Q: What does r²SCAN+rVV10 give for Au2 Br9 Cs3 Pd1 (P-3m1)?
A: The DOS at the Fermi level (SOC included) is 0.22 per eV per atom.